Calculated properties

Q: What does DFT (PBEsol) give for Au2HgSiSe4 (space group I-42m)?
A: The formation energy is -0.11 eV per atom.

Q: What does DFT (r2SCAN) give for Cs4Au3As (space group Pmm2)?
A: The formation energy is -0.43 eV per atom.